Calculated properties

Within r2SCAN+rVV10, AcLa2Rb3Se6 in C2/m is found to have a volume of the unit cell of 825.4 Å³ and a number of atoms in the cell of 24.